Calculated properties

crystal; symmetry; method; result
monoclinic Sr3PdAu3; C2/m; DFT (r2SCAN); "states at the Fermi level per eV per atom of its element (Sr 4d) 0.42; states at the Fermi level per eV per atom of its element (Pd 4d) 0.15; states at the Fermi level per eV per atom of its element (Au 5d) 0.042"
tetragonal YRhSn3; I4mm; DFT (r2SCAN); "states at the Fermi level per eV per atom of its element (Y 4d) 0.38; states at the Fermi level per eV per atom of its element (Rh 4d) 0.29; states at the Fermi level per eV per atom of its element (Sn 5s) 0.052; states at the Fermi level per eV per atom of its element (Sn 5p) 0.21"
La6CoIrAu2; P21/c; DFT (r2SCAN); "states at the Fermi level per eV per atom of its element (La 5d) 1.13; states at the Fermi level per eV per atom of its element (La 4f) 0.11; states at the Fermi level per eV per atom of its element (Co 3d) 0.38; states at the Fermi level per eV per atom of its element (Ir 5d) 0.18; states at the Fermi level per eV per atom of its element (Au 5d) 0.046"
rhombohedral Y2Mg3Cu; R-3m; DFT (r2SCAN); "states at the Fermi level per eV per atom of its element (Y 4d) 1.15; states at the Fermi level per eV per atom of its element (Cu 3d) 0.069"
tetragonal MnIrZn2; I4/mmm; DFT (r2SCAN); "states at the Fermi level per eV per atom of its element (Mn 3d) 0.26; states at the Fermi level per eV per atom of its element (Ir 5d) 0.43; states at the Fermi level per eV per atom of its element (Zn 3d) 0.009"
V2RhGe; P21/m; DFT (r2SCAN); "states at the Fermi level per eV per atom of its element (V 3d) 0.95; states at the Fermi level per eV per atom of its element (Rh 4d) 0.63; states at the Fermi level per eV per atom of its element (Ge 4s) 0.033; states at the Fermi level per eV per atom of its element (Ge 4p) 0.13"
Ir6GaAl5; Cmmm; DFT (r2SCAN); "states at the Fermi level per eV per atom of its element (Ir 5d) 0.30; states at the Fermi level per eV per atom of its element (Ga 4s) 0.003; states at the Fermi level per eV per atom of its element (Ga 4p) 0.069; states at the Fermi level per eV per atom of its element (Al 3p) 0.064"
monoclinic AsP; C2/m; r2SCAN+rVV10; "states at the Fermi level per eV per atom of its element (As 4s) 0.007; states at the Fermi level per eV per atom of its element (As 4p) 0.049; states at the Fermi level per eV per atom of its element (P 3p) 0.041"
Fe2Si; Cmcm; DFT (r2SCAN); "states at the Fermi level per eV per atom of its element (Fe 3d) 0.82; states at the Fermi level per eV per atom of its element (Si 3p) 0.21"
monoclinic Y3Pt4Ga2; C2/m; DFT (r2SCAN); "states at the Fermi level per eV per atom of its element (Y 4d) 0.74; states at the Fermi level per eV per atom of its element (Pt 5d) 0.25; states at the Fermi level per eV per atom of its element (Ga 4s) 0.053; states at the Fermi level per eV per atom of its element (Ga 4p) 0.81"
tetragonal CrNi15Cu4; P4/mmm; DFT (r2SCAN); "states at the Fermi level per eV per atom of its element (Cr 3d) 1.33; states at the Fermi level per eV per atom of its element (Ni 3d) 0.91; states at the Fermi level per eV per atom of its element (Cu 3d) 0.24"
tetragonal Sr2MgNi3As4; P-4m2; DFT (r2SCAN); "states at the Fermi level per eV per atom of its element (Sr 4d) 0.16; states at the Fermi level per eV per atom of its element (Ni 3d) 0.68; states at the Fermi level per eV per atom of its element (As 4s) 0.022; states at the Fermi level per eV per atom of its element (As 4p) 0.33"
Y2MgRh2; C2/c; DFT (r2SCAN); "states at the Fermi level per eV per atom of its element (Y 4d) 0.58; states at the Fermi level per eV per atom of its element (Rh 4d) 0.31"
hexagonal AgS; P63/mmc; DFT (r2SCAN); "states at the Fermi level per eV per atom of its element (Ag 4d) 0.16; states at the Fermi level per eV per atom of its element (S 3p) 0.41"
tetragonal TiNi6Al; P4/mmm; DFT (r2SCAN); "states at the Fermi level per eV per atom of its element (Ti 3d) 0.16; states at the Fermi level per eV per atom of its element (Ni 3d) 0.67; states at the Fermi level per eV per atom of its element (Al 3p) 0.081"
orthorhombic Sr2NiAgAs4; Amm2; DFT (r2SCAN); "states at the Fermi level per eV per atom of its element (Sr 4d) 0.20; states at the Fermi level per eV per atom of its element (Ni 3d) 0.84; states at the Fermi level per eV per atom of its element (Ag 4d) 0.12; states at the Fermi level per eV per atom of its element (As 4s) 0.040; states at the Fermi level per eV per atom of its element (As 4p) 0.51"
orthorhombic Gd2Co3Si5; Ibam; DFT (r2SCAN); "states at the Fermi level per eV per atom of its element (Gd 5d) 0.49; states at the Fermi level per eV per atom of its element (Gd 4f) 0.034; states at the Fermi level per eV per atom of its element (Co 3d) 0.75; states at the Fermi level per eV per atom of its element (Si 3p) 0.24"
rhombohedral MgTi4S8; R-3m; DFT (r2SCAN); "states at the Fermi level per eV per atom of its element (Ti 3d) 1.08; states at the Fermi level per eV per atom of its element (S 3p) 0.095"
Sc5Ru4Cu; P4/mmm; DFT (r2SCAN); "states at the Fermi level per eV per atom of its element (Sc 3d) 0.45; states at the Fermi level per eV per atom of its element (Ru 4d) 0.35; states at the Fermi level per eV per atom of its element (Cu 3d) 0.055"
tetragonal Ga2Sn; I4/mmm; DFT (r2SCAN); "states at the Fermi level per eV per atom of its element (Ga 4s) 0.099; states at the Fermi level per eV per atom of its element (Ga 4p) 0.26; states at the Fermi level per eV per atom of its element (Sn 5s) 0.082; states at the Fermi level per eV per atom of its element (Sn 5p) 0.35"
tetragonal FeCoPt2; P4/mmm; DFT (r2SCAN); "states at the Fermi level per eV per atom of its element (Fe 3d) 0.41; states at the Fermi level per eV per atom of its element (Co 3d) 0.51; states at the Fermi level per eV per atom of its element (Pt 5d) 0.19"
monoclinic La6Sb3AsSe2; C2/m; r2SCAN+rVV10; states at the Fermi level per eV per atom of its element (Se 4p) 0.048
monoclinic Y5BiS4; C2/m; DFT (r2SCAN); "states at the Fermi level per eV per atom of its element (Y 4d) 0.74; states at the Fermi level per eV per atom of its element (Bi 6s) 0.007; states at the Fermi level per eV per atom of its element (Bi 6p) 0.15; states at the Fermi level per eV per atom of its element (S 3p) 0.068"
tetragonal SrRh4P2; P42/mnm; DFT (r2SCAN); "states at the Fermi level per eV per atom of its element (Sr 4d) 0.21; states at the Fermi level per eV per atom of its element (Rh 4d) 0.60; states at the Fermi level per eV per atom of its element (P 3p) 0.24"